According to r2SCAN, orthorhombic YSc2S4 in Cmcm has an absorption of a small sphere in water (400 to 700 nm) of 2.6 μm²/μm³ and an absorption of a small sphere in water (700 to 1350 nm) of 14 μm²/μm³.
At the r2SCAN+rVV10 level, CuNiMnSe3 in P21/m shows a quadrupole coupling size (Ni) of 7.11 MHz, a highest NQR line (Ni) of 3.76 MHz, a field gradient Vzz (Mn) of -2.21 ×10²¹ V/m², a field gradient's asymmetry (Mn) of 0.33, a quadrupole coupling size (Mn) of 17.7 MHz and a highest NQR line (Mn) of 5.19 MHz.
According to optB88-vdW, monoclinic In3Al3As3N2Sb in Cm (remark: doubtful: it includes the strain energy of another functional's geometry) has an energy of mixing from In3Al3As5Sb and In3Al3N5Sb in the Cm structure of 110.9 meV/atom.
According to r2SCAN with the coupling to phonons, Y2NiIn2Sn4 in Cmmm has a Sommerfeld coefficient γ in r2SCAN of 12.44 mJ/(mol K²).
According to r2SCAN, monoclinic In3Se2S2 in C2/m has a magnetic moment of 0.00 μB/atom.
At the r2SCAN level, rhombohedral SrCaF2 in R-3m shows a rms displacement along one axis at 298 K (Sr) of 0.103 Å, a rms displacement along one axis at 298 K (Ca) of 0.112 Å and a rms displacement along one axis at 298 K (F) of 0.114 Å.
At the r2SCAN level, monoclinic Ba2SrWO6 in C2/m shows an electron effective mass of 0.89 m_e.
According to r2SCAN+SOC, electron transport in orthorhombic La2BiCuS5 in Pnma (remark: The undoped crystal's own electrons and holes change the coefficient by 10 μV/K or more up to 10¹⁸ per cm³ at 900 K, and the second set's often at heavier doping and lower temperature too. Those values hang on the gap, and on giving electrons and holes the same relaxation time. r2SCAN usually makes a gap too narrow. HSE06 gives these bands a gap of 1.56 eV) has a highest power factor over relaxation time (300 K) of 6.7 ×10¹⁰ W/(m K² s), a highest power factor over relaxation time (600 K) of 13 ×10¹⁰ W/(m K² s) and a highest power factor over relaxation time (900 K) of 18 ×10¹⁰ W/(m K² s).
According to r2SCAN, orthorhombic Hf8Ge4Si6SbTe in Amm2 has a bulk modulus of 125 GPa.
According to r2SCAN, Sr2Sn3O8 in P63mc has a bulk modulus of 107 GPa.
According to GW (G₀W₀@r2SCAN), orthorhombic ZrSe3 in Cmcm has a computed least direct gap of 1.52 eV, a quasiparticle weight at valence top of 0.76, a quasiparticle weight at conduction bottom of 0.77, a computed band gap with spin-orbit coupling of 1.18 eV and a computed least direct gap with spin-orbit coupling of 1.47 eV. In the lab, ZrSe3 (ZrSe3 type, P21/m) shows an optical gap of 1.25 eV.
At the SOGGA level, tetragonal Cu4Bi in I4/m shows a lowest optical phonon at the zone centre (negative if imaginary) of 93.02 cm⁻¹.